Calculated properties

Calculations on C$_{14}$H$_{30}$N$_{8}$O$_{4}$Pt (P-1) with r2SCAN+rVV10 yield an electron occupation of the 5d subshell per platinum atom of 8.5, a Pt 5d-band center vs. VBM (occupied states) of -1.94 eV, an electron occupation of the 2p subshell per carbon atom of 2.6, a C 2p-band center vs. VBM (occupied states) of -6.25 eV, an electron occupation of the 2p subshell per oxygen atom of 4.6 and an O 2p-band center vs. VBM (occupied states) of -4.23 eV.